compound	symmetry	method	result
intermetallic Ba10Au5Al	Fmm2	r2SCAN meta-GGA	unit cell volume (Z = 4) 2490 Å³; volume per atom 38.91 Å³
defect chalcopyrite manganese gallium selenide	-	r2SCAN+rVV10	unit cell volume (14 atoms) 344.8 Å³
intermetallic Au4Zn	I4/mmm	r2SCAN+D4+SOC	unit cell volume (10 atoms) 164.3 Å³; volume per atom 16.43 Å³
intermetallic RhCo	R-3m	MACE-MPA-0 (machine-learned potential)	unit cell volume (hexagonal axes) 77.76 Å³; number of formula units Z 3; volume per atom 12.96 Å³
Ta3WS7Se	P3m1	PBE+D3(BJ)	unit cell volume (12 atoms) 221.9 Å³
CdCu3S4	Amm2	DFT (PBEsol)	unit cell volume 308.3 Å³; number of atoms in the cell 16
KSnFI2	P21/m	HSE06+D3(BJ)	unit cell volume 300.7 Å³; number of atoms in the cell 10
SrAg2Sn2	I4/mmm	r2SCAN meta-GGA	unit cell volume 256.6 Å³; number of formula units Z 2
intermetallic NiIr3	Pm-3m	r2SCAN meta-GGA	unit cell volume (4 atoms) 54.16 Å³
Nb4CuAl	I422	DFT (PBEsol)	unit cell volume 195.9 Å³; number of formula units Z 2
ScAl3BN5	R3m	r2SCAN meta-GGA	unit cell volume (hexagonal axes, 30 atoms) 309.4 Å³; volume per atom 10.31 Å³
Na3Li3H4At2	C222	PET-MAD-S 1.6 (machine-learned potential)	unit cell volume 430.0 Å³; number of formula units Z 2